First-principles data

PBEsol+DMFT at 600 K predicts that Cu6MgO8 (Fm-3m) has a magnetic ions' share of the states at the poorer edge of the gap by DMFT, taken as 0 if there is no gap or a wide band sets it of 0.00 % and an electronic heat capacity coefficient by DMFT of 43.2 mJ/(mol K²).
PBEsol+DMFT at 600 K with a fixed double counting predicts that Tm4Ni2C5 (Pmm2) (remark: 4f levels left out) has a magnetic ions' share of the states at the poorer edge of the gap by DMFT, taken as 0 if there is no gap or a wide band sets it of 0.00 % and an electronic heat capacity coefficient by DMFT of 6.2 mJ/(mol K²).